DFT results

## Ce2UP3 [P-3m1]
r2SCAN+rVV10 results
nearest neighbours (U–P): 2.86 Å
nearest neighbours (Ce–P): 2.91 Å

## orthorhombic Sn2CuAgTe4 [No. 42]
r2SCAN+rVV10 results
nearest neighbours (Cu–Te): 2.55 Å
nearest neighbours (Ag–Te): 2.76 Å
nearest neighbours (Sn–Te): 2.87 Å

## tetragonal AlSc2Y [No. 123]
DFT-r2SCAN results
nearest neighbours (Sc–Sc): 3.22 Å
nearest neighbours (Y–Al): 3.22 Å

## RbSnSb [R3m]
r2SCAN+rVV10 results
nearest neighbours (Sn–Sb): 2.91 Å
nearest neighbours (Rb–Sb): 3.70 Å

## Sc6CO3N2 [C2/m]
DFT-r2SCAN results
nearest neighbours (Sc–C): 2.22 Å
nearest neighbours (Sc–N): 2.22 Å
nearest neighbours (Sc–O): 2.28 Å

## monoclinic zinc azide [No. 5]
DFT-r2SCAN results
nearest neighbours (N–N): 1.13 Å
nearest neighbours (Zn–N): 1.97 Å

## tetragonal InPd7Sb2 [No. 139]
DFT-r2SCAN results
nearest neighbours (Pd–Sb): 2.65 Å
nearest neighbours (Pd–In): 2.83 Å
nearest neighbours (Pd–Pd): 2.83 Å

## hexagonal Ga3La [No. 194]
DFT-r2SCAN results
nearest neighbours (Ga–Ga): 2.74 Å
nearest neighbours (La–Ga): 3.19 Å

## orthorhombic GaY3Se6 [No. 36]
r2SCAN+rVV10 results
nearest neighbours (Ga–Se): 2.39 Å
nearest neighbours (Y–Se): 2.79 Å

## Ca2IrB [R3m]
r2SCAN+rVV10 results
nearest neighbours (Ir–B): 2.11 Å
nearest neighbours (Ca–B): 2.99 Å
nearest neighbours (Ca–Ir): 2.99 Å

## triclinic C22H24La2O16 [No. 2]
r2SCAN+rVV10 results
nearest neighbours (H–O): 0.98 Å
nearest neighbours (H–C): 1.08 Å
nearest neighbours (C–O): 1.25 Å
nearest neighbours (C–C): 1.39 Å
nearest neighbours (La–O): 2.36 Å

## trigonal PaGaKCl6 [No. 163]
r2SCAN+rVV10 results
nearest neighbours (Pa–Cl): 2.65 Å
nearest neighbours (Ga–Cl): 2.97 Å
nearest neighbours (K–Cl): 3.11 Å

## orthorhombic gallium(II) sulfide [No. 58]
DFT-r2SCAN results
nearest neighbours (Ga–S): 2.32 Å

## rhombohedral MgSrSbI [No. 166]
r2SCAN+rVV10 results
nearest neighbours (Mg–Sb): 2.87 Å
nearest neighbours (Sr–I): 3.27 Å

## tetragonal RuFeLaGe2 [No. 119]
DFT-r2SCAN results
nearest neighbours (Fe–Ge): 2.46 Å
nearest neighbours (Ru–Ge): 2.46 Å
nearest neighbours (La–Ge): 3.21 Å

## rhombohedral Ga5Rh10Mn4Cr [No. 166]
DFT-r2SCAN results
nearest neighbours (Cr–Rh): 2.56 Å
nearest neighbours (Rh–Ga): 2.58 Å
nearest neighbours (Mn–Rh): 2.60 Å